Ca6In5Bi (Cmmm) was studied in DFT (r2SCAN), where its interband ε_2 at 0.5 eV equals 68, its interband ε_2 at 0.75 eV equals 67, its interband ε_2 at 1 eV equals 40, its interband ε_2 at 1.25 eV equals 26, its interband ε_2 at 1.5 eV equals 18 and its interband ε_2 at 2 eV equals 11.
Within r2SCAN with HSE06 band edges, Hf on the Sm site (HfSm) in Sm(SeO3)Cl (Pnma) (μ_i fixed by the host's decomposition phases) (remark: further charges may be stable) is found to have a formation energy (charge 0, Fermi level at VBM) of 2.74 eV and a formation energy (charge -1, Fermi level at VBM) of 6.61 eV.
Within DFT (r2SCAN), NiAuSb4 (P21/c) is found to have a mean Bader atomic volume of nickel of 14.2 Å^3, a mean Bader atomic volume of gold of 23.4 Å^3 and a mean Bader atomic volume of antimony of 24.8 Å^3.
cubic potassium zinc fluoride (100) on top of orthorhombic lead zirconate (100), fit 3 was studied in r2SCAN+rVV10, where its separation work equals 0.814 J m-2, its shortest nearest-neighbour distance across the interface equals 1.96 Å and its interfacial dipole energy equals 0.535 eV.